Calculated properties

Nb$_{4}$O$_{5}$(101) [P4$_{2}$/nmc] grown on SrMg$_{2}$As$_{2}$(10$\bar{1}$1) [P$\bar{3}$m1]
functional: r2SCAN+rVV10
shortest film–substrate distance: 1.97 Å
interface dipole: 0.43 eV

RuCl2F [Immm]
functional: r2SCAN+rVV10
exfoliation energy: 15.9 meV/Å²
exfoliation energy per atom: 55 meV per atom
monolayer density of states at the Fermi level: 0.48 per eV per atom
monolayer work function: 5.85 eV

tetragonal BaCN$_{2}$
functional: HSE06
calculated energy gap: 3.83 eV

LuScB2O6 [R-3], +1% uniaxial strain along [0001]
functional: PBEsol
min. optical phonon freq. at Γ (imag. as negative): 120.9 cm-1

orthorhombic Cu2 K1 Nb1 Se4 [Ama2, No. 40], point defect $\mathrm{Ti_{Nb}}$, in the growth environment that most promotes this defect
functional: r2SCAN+rVV10 with HSE06 band edges
energy of formation for net charge 0 with the electron chemical potential at the VBM: 0.81 eV
energy of formation for net charge -1 with the electron chemical potential at the VBM: 0.97 eV

trigonal Bi1 Mg1 O6 Te1 [P$\bar{3}$1c, No. 163], p-type carriers
functional: HSE06 + spin-orbit coupling
thermoelectric power at 300 K and a carrier density of 1e+18 cm⁻³: 6 uV/K
thermoelectric power at 300 K and a carrier density of 1e+19 cm⁻³: 6 uV/K
thermoelectric power at 300 K and a carrier density of 1e+20 cm⁻³: 9 uV/K
thermoelectric power at 300 K and a carrier density of 1e+21 cm⁻³: 26 uV/K

orthorhombic Cd4 O1 S3 [Pmn2$_{1}$, No. 31], point defect $\mathrm{H_{i}}$
functional: DD-RSH-CAM
ε(+1/0) − E$_{v}$: 2.31 eV
E$_{c}$ − ε(+1/0): 0.02 eV

(Mg$_{x}$Pd$_{1-x}$)$_{2}$Si (x = 0.881) [Fm$\bar{3}$m, No. 225], randomly mixed alloy
functional: r2SCAN
mean separation between nearest-neighbor magnesium and silicon atoms: 2.73 Å
mean separation between nearest-neighbor palladium and silicon atoms: 2.61 Å

triclinic C$_{10}$H$_{13}$NO$_{3}$ [P$\bar{1}$, No. 2]
functional: HSE06
calculated smallest valence-to-conduction band separation at the same k-point: 3.40 eV
calculated band gap including spin-orbit coupling: 3.40 eV

orthorhombic Bi1 Br1 O2 Sr1 [Cmcm, No. 63], point defect $\mathrm{Vac_{Bi}}$
functional: r2SCAN with HSE06 band edges
ε(+2/+1) − E$_{v}$: 0.39 eV
E$_{c}$ − ε(+2/+1): 3.86 eV
ε(+1/0) − E$_{v}$: 0.99 eV
E$_{c}$ − ε(+1/0): 3.27 eV
ε(-2/-3) − E$_{v}$: 2.37 eV
E$_{c}$ − ε(-2/-3): 1.88 eV

trigonal Bi2 S5 Sr2 [P$\bar{3}$m1, No. 164]
functional: r2SCAN+rVV10
B$_{0}$: 40 GPa

tetragonal Ba1 Mn1 P1 [P4/nmm, No. 129]
functional: r2SCAN+rVV10
shortest Mn–P distance: 2.45 Å
shortest Ba–P distance: 3.29 Å

monoclinic Se2 Te1 Zn3 [Cc, No. 9]
functional: r2SCAN and r2SCAN+rVV10
remark: signs depend on the cell's orientation
linear electro-optic coefficient r$_{51}$: -1.53 pm/V
linear electro-optic coefficient r$_{13}$: -1.50 pm/V
linear electro-optic coefficient r$_{31}$: 0.02 pm/V
linear electro-optic coefficient r$_{53}$: 0.00 pm/V

trigonal Cu2 Mg2 Sb4 Sr3 [P$\bar{3}$m1, No. 164]
functional: r2SCAN and r2SCAN+rVV10
ω$_{LO}$,max: 267 cm-1

CoFCl [P21/m], spins parallel
functional: HSE06
net magnetic moment μ: 1.00 μ_B/atom

PdPtS2 [Pmmm]
functional: HSE06
calculated energy gap: 0.99 eV